DFT results

- cubic pyrochlore cadmium pyroniobate: an optimally tuned hybrid (PBE-based, with a spin-orbit correction) calculated lowest direct band gap minus fundamental band gap from the optimally tuned hybrid 0.46 eV
- trigonal CaMg2As2 in P-3m1, #164: an optimally tuned hybrid (PBE-based, with a spin-orbit correction) calculated lowest direct band gap minus fundamental band gap from the optimally tuned hybrid 0.59 eV